First-principles data

When tetragonal AlPS₄ [P4̄2c] is calculated with r2SCAN+rVV10, the calculated electronic band gap is 2.94 eV.

We ran HSE06 on cubic LuNaFr₂Br₆ [Fm3̄m] and found that its calculated electronic band gap is 5.58 eV.